First-principles data

Compound; Symmetry; System; Theory; Result
calcium cerium selenide CaCe₃Se₄; No. 65; -; r2SCAN; total magnetic moment per atom 0.4 μB per atom
LaOH (1 1 0) surface; No. 216; film 9.9 angstroms in thickness; r2SCAN; surface electron affinity (EA) 0.9 eV
beryllium zinc selenide BeZn₃Se₄; No. 160; -; PET-MAD-S 1.6+D3(BJ) (machine-learned potential); volume per atom 21 Å³/atom
Zr₂Al₃ intermetallic; No. 83; -; HSE12s; near-Fermi-level density of states (DOS, window half-width ≈ 0.2 eV) 0.439 states/eV per atom